formula & symmetry & method & D(E) averaged from about 0.2 eV below to about 0.2 eV above E_F [states/eV per atom] & mean carrier speed at the Fermi energy [10⁵ m/s] & modulus of rigidity (Hill average) [GPa] & Young's modulus (Voigt–Reuss–Hill average) [GPa] & c11 [GPa] & c12 [GPa] \\
\hline
hexagonal InAuHf & P-6m2, No. 187 & GGA-PBEsol & 0.553 & 4.933 & 55.88 & 147.0 & 228.8 & 122.3 \\